According to r2SCAN+rVV10, Tl2HgSb2Te5 (R3m) has a conventional cell volume (hexagonal axes, Z = 3) of 1027 Å³.
According to PET-OMat-S (machine-learned potential), CrNi2AuN (No. 123) (remark: not the ground state) has a conventional cell volume (5 atoms) of 58.25 Å³.
According to HSE06+D3, CsCl-type LuPd (Pm-3m) has a conventional cell volume (2 atoms) of 38.54 Å³.
At the PET-OMat-S (machine-learned potential) level, RhPt2Zn (No. 119) shows a conventional cell volume (8 atoms) of 118.5 Å³.
According to DFT-PBEsol, Zn2SnSiSb4 (No. 82) has a conventional cell volume of 463.8 Å³, a number of formula units Z of 2 and a volume per atom of 28.99 Å³.
According to DFT (LDA), rock-salt ScS (Fm-3m) has a conventional cell volume of 132.2 Å³, a number of atoms in the cell of 8 and a volume per atom of 16.52 Å³.
According to r2SCAN+D3(BJ), Sr4SSe3 (No. 123) has a conventional cell volume of 236.3 Å³ and a number of formula units Z of 1.
According to PET-OMat-S (machine-learned potential), Hf4Co7Ge6 (No. 229) has a conventional cell volume (34 atoms) of 482.1 Å³.
According to rev-vdW-DF2, Mo2SSe3 (No. 8) has a conventional cell volume (24 atoms) of 494.8 Å³.
At the SevenNet-0 (machine-learned potential) level, NaMoGa2F6 (Fm-3m) shows a conventional cell volume (Z = 4) of 646.4 Å³ and a volume per atom of 16.16 Å³.
At the DFT-r2SCAN level, Pd6ZnSi (No. 139) shows a conventional cell volume (Z = 2) of 227.9 Å³.
At the PBE+D3(BJ) level, BaCl2 (No. 164) shows a conventional cell volume (3 atoms) of 105.2 Å³.
At the r2SCAN+rVV10 level, TaNb2Te5 (No. 12) shows a conventional cell volume of 833.6 Å³ and a number of atoms in the cell of 32.
At the r2SCAN+rVV10 level, KAuI2Br2 (P21/c) shows a conventional cell volume of 414.5 Å³ and a number of formula units Z of 2.
According to r2SCAN+rVV10, SbTeI (No. 62) has a conventional cell volume of 426.7 Å³ and a number of formula units Z of 4.
According to PET-OMat-S (machine-learned potential), Ti3Nb4N7 (No. 166) has a conventional cell volume (hexagonal axes, 42 atoms) of 437.9 Å³ and a volume per atom of 10.43 Å³.
At the DFT-PBE level, HfZrC2 (No. 166) shows a conventional cell volume (hexagonal axes, 12 atoms) of 153.8 Å³.
According to PET-OMat-S+D3(BJ) (machine-learned potential), In4Se3S (No. 187) has a conventional cell volume (16 atoms) of 456.1 Å³ and a volume per atom of 28.51 Å³.
According to DFT-r2SCAN, In2Ta2O5 (No. 12) has a conventional cell volume of 387.0 Å³, a number of formula units Z of 2 and a volume per atom of 21.50 Å³.
According to DFT-r2SCAN, NaLi12Ni4CuN6 (No. 164) has a conventional cell volume of 266.4 Å³ and a number of formula units Z of 1.
At the r2SCAN+U level, Pb2MnO4 (No. 114) shows a conventional cell volume (Z = 8) of 855.7 Å³.
According to r2SCAN+rVV10, Tl2MoS4 (No. 62) has a conventional cell volume (Z = 4) of 760.2 Å³.
At the r2SCAN+rVV10 level, Cs2Pd9Pt4Rh2Te30 (No. 162) shows a conventional cell volume of 1249 Å³ and a number of atoms in the cell of 47.
At the DFT-r2SCAN level, fluorite-type SrCl2 (Fm-3m) shows a conventional cell volume of 342.6 Å³ and a number of formula units Z of 4.